Simulation summary

## Y2CoCu3Ga4 (P-4m2)
DFT-r2SCAN results
⟨q_Bader⟩(Y): 1.74 e
⟨q_Bader⟩(Co): -0.39 e
⟨q_Bader⟩(Cu): -0.65 e
⟨q_Bader⟩(Ga): -0.29 e

## hexagonal BaPd2In9 (P6/mmm)
DFT-r2SCAN results
⟨q_Bader⟩(Ba): 1.28 e
⟨q_Bader⟩(Pd): -0.87 e
⟨q_Bader⟩(In): 0.05 e

## Ti6Co5Pt (Immm)
DFT-r2SCAN results
⟨q_Bader⟩(Ti): 1.35 e
⟨q_Bader⟩(Co): -1.19 e
⟨q_Bader⟩(Pt): -2.16 e

## monoclinic KBaAsS4 (P2_1/m)
r2SCAN+rVV10 results
⟨q_Bader⟩(K): 0.85 e
⟨q_Bader⟩(Ba): 1.51 e
⟨q_Bader⟩(As): 1.19 e
⟨q_Bader⟩(S): -0.89 e

## orthorhombic YCuMnTe3 (Cmcm)
r2SCAN+rVV10 results
⟨q_Bader⟩(Y): 1.81 e
⟨q_Bader⟩(Cu): -0.04 e
⟨q_Bader⟩(Mn): 0.94 e
⟨q_Bader⟩(Te): -0.90 e

## hexagonal Zr3Cu4Ge2 (P-62m)
DFT-r2SCAN results
⟨q_Bader⟩(Zr): 1.51 e
⟨q_Bader⟩(Cu): -0.47 e
⟨q_Bader⟩(Ge): -1.32 e

## orthorhombic C5H6MnN8 (Fdd2)
r2SCAN+rVV10 results
⟨q_Bader⟩(Mn): 1.54 e
⟨q_Bader⟩(C): 0.44 e
⟨q_Bader⟩(N): -0.53 e
⟨q_Bader⟩(H): 0.09 e

## Sc2NiPt3 (Cmmm)
DFT-r2SCAN results
⟨q_Bader⟩(Sc): 1.65 e
⟨q_Bader⟩(Ni): -0.06 e
⟨q_Bader⟩(Pt): -1.08 e